r²SCAN+rVV10 predicts that ilmenite-type SnTiO3 (space group #148) has a phonon MFP at 50% of cumulative κL at room temperature from the Boltzmann transport equation with r2SCAN of 152.1 nm, a directionally averaged lattice thermal conductivity κl at room temperature for a monoisotopic composition (Peierls–Boltzmann equation, r2SCAN) of 10.70 W/m·K and a 4ph scattering rate Γ_4ph normalised by the total rate for heat-carrying modes at room temperature (BTE with r2SCAN force constants) of 6.3 %. r²SCAN gives WUO5 (space group #17) a phonon MFP at 50% of cumulative κL at room temperature from the Boltzmann transport equation with r2SCAN of 26.1 nm and a 4ph scattering rate Γ_4ph normalised by the total rate for heat-carrying modes at room temperature (BTE with r2SCAN force constants) of 8.2 %.